Simulation summary

- N₄Sc₅Zr [C2/m]: DFT-r2SCAN ΔEf -1.7 eV/atom
- BaBiFeLaO₆ [Cm]: DFT-r2SCAN ΔEf -2.3 eV/atom